Simulation summary

r²SCAN gives ZnMgGe2O4 (Cm, No. 8) a unit cell volume of 412.3 Å³ and a number of formula units Z of 4.
PBE+D3(BJ) predicts that niobium diselenide (P63/mmc, No. 194) has a unit cell volume of 123.6 Å³, a number of atoms in the cell of 6 and a volume per atom of 20.59 Å³.
r²SCAN predicts that PdZr2Se2S2 (Pm) has a unit cell volume (Z = 1) of 154.6 Å³ and a volume per atom of 22.08 Å³.
DFT-LDA gives GaMg3 (I4/mmm, No. 139) a unit cell volume of 155.6 Å³ and a number of formula units Z of 2.
DFT-LDA gives Cu5TiSb (P4/mmm, No. 123) a unit cell volume of 99.80 Å³ and a number of formula units Z of 1.
r²SCAN+rVV10 gives chalcopyrite copper aluminum ditelluride a unit cell volume of 433.1 Å³, a number of atoms in the cell of 16 and a volume per atom of 27.07 Å³.
GGA-PBEsol predicts that Zr4C3 (R-3m, No. 166) has a unit cell volume (hexagonal axes) of 306.2 Å³ and a number of formula units Z of 3.
r²SCAN gives MgLi7 (P-6m2, No. 187) a unit cell volume of 166.0 Å³, a number of atoms in the cell of 8 and a volume per atom of 20.74 Å³.
r²SCAN gives ZnCu2Pd (P4/mmm, No. 123) a unit cell volume (Z = 1) of 51.04 Å³ and a volume per atom of 12.76 Å³.
r²SCAN+D3 gives alpha-phosphorus sesquisulfide a unit cell volume (Z = 8) of 1365 Å³ and a volume per atom of 24.37 Å³.
PET-OMat-S (machine-learned potential) predicts that VCu3Se2S2 (Cmm2, No. 35) has a unit cell volume of 335.0 Å³, a number of atoms in the cell of 16 and a volume per atom of 20.93 Å³.
PBE+D3(BJ) gives Al3GaAs3Sb (Ima2, No. 46) a unit cell volume (32 atoms) of 782.0 Å³ and a volume per atom of 24.44 Å³.
MEAM (force field) gives PdV (Pnma, No. 62) a unit cell volume (16 atoms) of 229.4 Å³.
r²SCAN predicts that MoHf15Ge16 (Cm, No. 8) has a unit cell volume of 1151 Å³, a number of atoms in the cell of 64 and a volume per atom of 17.99 Å³.
r²SCAN+rVV10 predicts that LiNaRb2Te2 (P-4m2, No. 115) has a unit cell volume of 206.5 Å³, a number of formula units Z of 1 and a volume per atom of 34.42 Å³.
DFT-LDA predicts that AgRbS3 (C2/c, No. 15) has a unit cell volume of 478.2 Å³ and a number of formula units Z of 4.
r²SCAN+rVV10 predicts that Bi7NbAs8S24 (P1) has a unit cell volume of 954.0 Å³ and a number of formula units Z of 1.
r²SCAN predicts that GaMo (Pm-3m, No. 221) has a unit cell volume (2 atoms) of 29.78 Å³.
SevenNet-l3i5 (machine-learned potential) gives Sn4CuAu2Ni (C2/m, No. 12) a unit cell volume of 334.0 Å³, a number of atoms in the cell of 16 and a volume per atom of 20.88 Å³.
GGA-PBEsol predicts that Ni3Fe2Mn (P2/m, No. 10) has a unit cell volume of 64.74 Å³, a number of atoms in the cell of 6 and a volume per atom of 10.79 Å³.
PBE+D3(BJ) predicts that zirconium triselenide (P21/m, No. 11) has a unit cell volume (8 atoms) of 183.9 Å³.
r²SCAN gives Hf2CO (R-3m) a unit cell volume (hexagonal axes) of 146.5 Å³, a number of atoms in the cell of 12 and a volume per atom of 12.21 Å³.
OFR2 gives Co2Si3 (P-3m1, No. 164) a unit cell volume of 57.83 Å³ and a number of formula units Z of 1.
DFT-LDA predicts that strontium lithium nitridoaluminate (P-1, No. 2) has a unit cell volume (36 atoms) of 399.6 Å³.